Calculated properties

According to r2SCAN, Ir1 Ta1 Ti2 (P42/mmc) has a magnetic moment per formula unit of 0.00 μB.
According to PBE, Mn1 Ni1 Se1 Te1 (P3m1) (remark: another spin order may be lower) has a magnetic moment per formula unit of 3.19 μB.
At the r2SCAN level, rock-salt CaSe (Fm-3m) shows a magnetic moment per formula unit of 0.00 μB.
At the r2SCAN level, C1 Na1 Y1 (I4/mmm) shows a magnetic moment per formula unit of 0.00 μB.
At the HSEsol level, AgInTe2 (I-42d) shows a magnetic moment per formula unit of 0.00 μB.
At the r2SCAN+U level, Co3 F5 O1 (Pm) shows a magnetic moment per formula unit of 0.00 μB.
At the r2SCAN+rVV10 level, Cu2 Fe1 Pd8 (C2/m) shows a magnetic moment per formula unit of 5.59 μB.
At the r2SCAN+U level, palmierite-type strontium orthovanadate shows a magnetic moment per formula unit of 0.00 μB.
At the r2SCAN+U+rVV10 level, O3 Si1 Zr1 (R-3) shows a magnetic moment per formula unit of 0.00 μB.
At the r2SCAN level, S1 Ti3 (Cmcm) shows a magnetic moment per formula unit of 0.00 μB.
According to HSE06, Mn1 Ni1 Pd1 Se6 (P312) (remark: not the ground state) has a magnetic moment per formula unit of 3.34 μB.
At the PBEsol level, Cd1 Lu1 Pd2 Sb2 (P-4m2) shows a magnetic moment per formula unit of 0.00 μB.
At the r2SCAN level, La1 Mn1 Ru1 Si2 (I-4m2) shows a magnetic moment per formula unit of 2.69 μB.
At the r2SCAN0 level, Ga2 O6 Sr3 (P1) shows a magnetic moment per formula unit of 0.00 μB.
According to r2SCAN+rVV10, Cs1 Cu1 Np1 S3 (Cmcm) has a magnetic moment per formula unit of 3.0 μB.
At the r2SCAN level, B3 Be1 Si4 U2 (Pmm2) shows a magnetic moment per formula unit of 0.00 μB.